First-principles data

We ran r²SCAN on Zr<sub>2</sub>AlSb<sub>3</sub> (P-4m2) and found that its closest Al–Sb contact distance is 2.78 Å and its closest Zr–Sb contact distance is 2.98 Å.
We ran r²SCAN on Nb<sub>3</sub>Ni<sub>20</sub>B<sub>6</sub> (Fm-3m) and found that its closest Ni–B contact distance is 2.06 Å and its closest Nb–Ni contact distance is 2.44 Å.
We ran r²SCAN on SrPdCuSbAs (P4/nmm) and found that its closest Pd–As contact distance is 2.53 Å, its closest Cu–Sb contact distance is 2.66 Å and its closest Sr–As contact distance is 3.36 Å.
When La<sub>6</sub>Ni<sub>2</sub>Au (Immm) is calculated with r²SCAN, the NN Ni–Ni separation is 2.66 Å, the closest La–Ni contact distance is 2.73 Å and the closest La–Au contact distance is 3.05 Å.